Computed values

* ordered SnS0.25Se1.5Te0.25 [P3m1]: HISS electronic density of states near the Fermi level (within about 0.4 eV) 0.095 states/eV per atom
* Sc2SbS [C2/m]: r2SCAN+SOC electronic density of states near the Fermi level (within about 0.4 eV) 0.451 states/eV per atom
* HfNb5B4 [P4/m]: HISS electronic density of states near the Fermi level (within about 0.4 eV) 0.316 states/eV per atom, mixing energy relative to Nb3B2 and Hf3B2 in the P4/mbm structure 26.99 meV atom⁻¹
* L12 SnNi3 [Pm-3m]: PBEsol+SOC electronic density of states near the Fermi level (within about 0.4 eV) 0.864 states/eV per atom
* Sr5CaZn6 [C2/m], Hf incorporated on the Sr sublattice (site 3 of 3), sublattice concentration 1/15: r²SCAN electronic density of states near the Fermi level (within about 0.4 eV) 0.694 states/eV per atom
* AuInTe4 [P-1]: r2SCAN+SOC electronic density of states near the Fermi level (within about 0.4 eV) 0.384 states/eV per atom
* TiNb5W2Al4 [I4mm], sheared by +2.4% between the [110] and [001] axes: mTASK electronic density of states near the Fermi level (within about 0.4 eV) 0.611 states/eV per atom
* Ag3BiO4 [P1]: r²SCAN electronic density of states near the Fermi level (within about 0.4 eV) 0.454 states/eV per atom
* PbHgTe2 [C2/m], R-3m-ordered: r²SCAN electronic density of states near the Fermi level (within about 0.4 eV) 0.313 states/eV per atom, relative energy E_rel (reference: C2/m ordering) 3.730 meV atom⁻¹
* WTiSSe3 [C2/m], at 1 GPa: rev-vdW-DF2 electronic density of states near the Fermi level (within about 0.4 eV) 0.616 states/eV per atom
* CoNi5S8 [F-43m], Se incorporated on the S sublattice (next to 4 Ni), 12.5% Se substitution: HSE12s electronic density of states near the Fermi level (within about 0.4 eV) 0.372 states/eV per atom
* LaIrGe2Si [I4mm], neutral Si-on-Ge antisite, 25-atom cell: r2SCAN+D3(BJ) electronic density of states near the Fermi level (within about 0.4 eV) 0.300 states/eV per atom
* Au2Zn3Sn2 [P63/mmc], Cd incorporated on the Au sublattice (11-fold site), sublattice concentration 1/12: r²SCAN electronic density of states near the Fermi level (within about 0.4 eV) 0.311 states/eV per atom
* InGaNAs [Pmm2], neutral Ga interstitial, 32 atoms per supercell: HSE06 electronic density of states near the Fermi level (within about 0.4 eV) 0.122 states/eV per atom
* Ti2Pd3Te8Se2 [P3m1], neutral Ti-on-Pd antisite (site 3 of 3), 45-atom cell: HSEsol electronic density of states near the Fermi level (within about 0.4 eV) 0.385 states/eV per atom
* Y2PtAg [P4/mmm], Al substituting for Pt, 1 in 8: PBEsol electronic density of states near the Fermi level (within about 0.4 eV) 0.679 states/eV per atom
* Ti3Co5B2 [P4/mbm], neutral Co antisite on the B site, 40 atoms per supercell: HSE06 electronic density of states near the Fermi level (within about 0.4 eV) 0.260 states/eV per atom
* Os2PO5 [I41/amd], -3% axial strain along [001] at fixed cross-section: TASK electronic density of states near the Fermi level (within about 0.4 eV) 0.098 states/eV per atom
* NbMoSe4 [P-3m1], -3% uniaxial strain along [11-20]: TASK electronic density of states near the Fermi level (within about 0.4 eV) 0.363 states/eV per atom
* Sc6As2PSe3 [C2/m]: HSE03 electronic density of states near the Fermi level (within about 0.4 eV) 0.343 states/eV per atom
* Y2Co3RhB4C2 [C222]: r²SCAN electronic density of states near the Fermi level (within about 0.4 eV) 0.688 states/eV per atom, mixing energy relative to YRh2B2C and YCo2B2C in the I4/mmm structure 5.347 meV atom⁻¹
* Zr2TiGe2 [P4/mbm], neutral vacancy on the Zr sublattice, 30 atoms per supercell: r2SCAN+D3(BJ) electronic density of states near the Fermi level (within about 0.4 eV) 0.790 states/eV per atom
* CoNiGa2 [P4mm]: MVS electronic density of states near the Fermi level (within about 0.4 eV) 0.503 states/eV per atom
* Sc8TiP6 [R-3], at 1.5 GPa: r²SCAN electronic density of states near the Fermi level (within about 0.4 eV) 0.457 states/eV per atom, polycrystalline shear modulus in the Voigt-Reuss-Hill approximation 48.04 GPa, Young's modulus (Voigt–Reuss–Hill average) 119.9 GPa, second-order elastic constant C11 154.2 GPa, second-order elastic constant C12 59.16 GPa, second-order elastic constant C13 53.40 GPa